Computed values

Formula; Symmetry; Functional; Volume of the conventional unit cell (20 atoms) [Å³]
Si5C3Sn2; No. 44; DFT (PBEsol); 325.6